{"formula": "ZnIrZr", "sg": "Cmcm", "xc": "GGA-PBEsol", "unit-cell volume (12 atoms) [Å³]": 200.2}
{"formula": "GaAl2P2As", "sg": "Imm2", "xc": "GGA-PBE", "unit cell volume (Z = 2) [Å³]": 260.9}